Simulation summary

At the r2SCAN+rVV10 level, V₂Te₃Se (C2/m, No. 12) shows a calculated band gap with spin-orbit coupling of 0.00 eV. At the DFT-HSE06 level, Sn₄Se₅ (I4/m, No. 87) (+3% shear deformation between [100] and [001]) shows a density of states within about 0.2 eV of the Fermi level of 0.390 states/eV per atom. According to r2SCAN+U+rVV10 shifted to the HSE06 gap, InCrF3 (C2/m) has a refractive index at long wavelengths of 2.58, an electronic permittivity of 6.65, a birefringence at long wavelengths of 1.467, a birefringence at 589 nm of 0.752 and an onset of direct absorption at 1 per μm of 1.61 eV. According to DFT-r2SCAN, recoil-free γ-ray resonance absorption by tin-119 in SnScBa (P4/nmm, No. 129) has an isomer shift against CaSnO3 or SnO2 (Sn) of 1.78 mm/s, a quadrupole splitting (Sn) of -0.38 mm/s, a field gradient Vzz (Sn) of 4.55 ×10²¹ V/m² and a field gradient's asymmetry (Sn) of 0.00. At the DD-RSH-CAM level, a Si-for-Ga substitution in spinel zinc gallate (Fd-3m, No. 227) (remark: further charges may be stable) shows a transition level above valence band (+1/0) of 5.81 eV and a transition level below conduction band (+1/0) of 0.03 eV. At the DFT-r2SCAN level, Mo₆SrSe₄S₄ (P1, No. 1) shows a nearest neighbours (Mo–S) of 2.37 Å, a nearest neighbours (Mo–Se) of 2.56 Å and a nearest neighbours (Sr–S) of 2.89 Å. According to r2SCAN + SOC, C3H10N9NaO5 (Pc) has a valence spin splitting of 0.00 meV and a conduction spin splitting of 0.00 meV. According to r2SCAN with HSE06 band edges, a Sn-for-In substitution in In₂BaO₄ (P2₁/m, No. 11) (Wyck. 2e, frac. coords 0.84 0.25 0.89, defect's lowest-energy growth limit) has a formation energy with Fermi level at valence band top (charge +1) of -2.42 eV and a formation energy with Fermi level at valence band top (charge 0) of 1.25 eV.